r2SCAN+U predicts that NiMn3(PO4)4 (Pm) has an elastic stiffness constant C11 of 142 GPa, an elastic stiffness constant C12 of 12.5 GPa, an elastic stiffness constant C13 of 45.2 GPa, an elastic stiffness constant C22 of 166 GPa, an elastic stiffness constant C23 of 4.8 GPa and an elastic stiffness constant C33 of 168 GPa.

EAM (force field) gives Ag2CuAu9 (C2/m) (under biaxial strain of +0.75% in the (100) plane) an E_strained − E_unstrained of 1.160 meV per atom and a mean biaxial stress (tension positive) of 1.485 GPa.

DFT-r2SCAN predicts that Sr4HgF10 (I4/m) has a hull distance of 6 meV per atom, an E_coh of 4.80 eV/atom, a mass density of 5.20 g cm⁻³ and a ΔH_f (incl. SOC) of -3.705 eV/atom.

DFT-r2SCAN predicts that La(SO4)(OH) (P21/c) has an energy spacing of the two uppermost valence bands of 0.00 eV.

DFT-r2SCAN gives Y2NiAl8 (P4/mmm) an average volume per atom of 17.9 Å^3/atom.

SevenNet-l3i5 (machine-learned potential) predicts that Co2NbSi2 (I4/mmm) (under biaxial strain of +2.4% in the (100) plane) has a minimum optical phonon frequency ω_min at the Γ point (imaginary modes negative) of 154.4 cm⁻¹.

DFT-r2SCAN predicts that tungsten trioxide (WO3) (P21/c) has a B_0 of 71 GPa.

DFT-r2SCAN predicts that HfTaCN (R3m) has a real relative permittivity (n² − k²) at 633 nm of -15 and an imaginary part of the dielectric constant at a wavelength of 633 nm of 11.